First-principles data

Sc₄GaN₅ (Immm, No. 71) / SevenNet-0 (machine-learned potential) / conventional cell volume (20 atoms): 222.4 Å³
ZrHfO₄ (R3̄m, No. 166) / r2SCAN / conventional cell volume (hexagonal axes): 194.6 Å³ / number of formula units Z: 3 / volume per atom: 10.81 Å³
Zn₂NiV₃O₈ (C2, No. 5) / r2SCAN+U / conventional cell volume (Z = 2): 293.2 Å³
Mg₂GeO₃(TeO₃) (R3̄, No. 148) / r2SCAN+rVV10 / conventional cell volume (hexagonal axes, 60 atoms): 724.8 Å³
InAlP₂ (Pmn2₁, No. 31) / PET-OMAD-S+D3(BJ) (machine-learned potential) / conventional cell volume: 177.3 Å³ / number of atoms in the cell: 8
SrLi₂ (P6/mmm, No. 191) / HSE06 / conventional cell volume: 103.0 Å³ / number of formula units Z: 1 / volume per atom: 34.32 Å³
SrIrZn₂ (R3m, No. 160) / PET-OMat-S (machine-learned potential) / conventional cell volume (hexagonal axes, 12 atoms): 273.5 Å³
YCu₂InO₄ (C2/m, No. 12) / PBE+U / conventional cell volume (16 atoms): 241.5 Å³
Fe₂RhBr₈ (Cm, No. 8) / r2SCAN+U+rVV10 / conventional cell volume (22 atoms): 636.0 Å³
CdI2-type titanium dichloride / PBEsol / conventional cell volume: 60.78 Å³ / number of atoms in the cell: 3
In₂H₂FBr₃ (P3m1, No. 156) / r2SCAN+D3(BJ) / conventional cell volume (8 atoms): 146.7 Å³
LaPtInO₆ (P312, No. 149) / PBEsol / conventional cell volume: 126.8 Å³ / number of formula units Z: 1 / volume per atom: 14.09 Å³